First-principles data

C<sub>11</sub>H<sub>17</sub>NO<sub>9</sub>Zn (P1, no. 1)
functional: r2SCAN+rVV10
first-order pressure coefficient of the electronic gap: -67.8 meV/GPa
calculated bandgap volume deformation potential α<sub>V</sub>: 1.28 eV
calculated slope of the minimum direct gap vs. ln(V/V<sub>0</sub>): 0.97 eV
B: 18.9 GPa